Formula  Symmetry  System  Functional  Remark  Result
orthorhombic B₂Fe₂In  Cmmm  lattice parameters set to Fe₂AlB₂ values  PBEsol  -  density of states within about 0.2 eV of the Fermi level 0.637 states/eV per atom; spin polarisation near the Fermi level -36.39 %; largest spin moment on one atom 0.738 μB
HfTaN  P4/nmm  -  vdW-DF-cx  -  density of states within about 0.2 eV of the Fermi level 0.478 states/eV per atom
hexagonal CuSn  P6/mmm  -  BEEF-vdW  -  density of states within about 0.2 eV of the Fermi level 0.424 states/eV per atom; energy relative to the P63/mmc structure 83.22 meV/atom
tetragonal Ni₅Sc₄Y  P4/mmm  -  LDA  doubtful  density of states within about 0.2 eV of the Fermi level 0.630 states/eV per atom
CuSnS3  R-3  -2.25% uniaxial strain along [0001]  rSCAN  -  density of states within about 0.2 eV of the Fermi level 0.715 states/eV per atom
NaO8  F222  -  PBEsol  -  density of states within about 0.2 eV of the Fermi level 0.360 states/eV per atom
cubic BiTi  Pm3̄m  -  HSE06  -  density of states within about 0.2 eV of the Fermi level 0.939 states/eV per atom; mean Fermi velocity 5.258 10⁵ m/s
Ti2TaMn  I4/mmm  -  PBEsol  -  density of states within about 0.2 eV of the Fermi level 1.257 states/eV per atom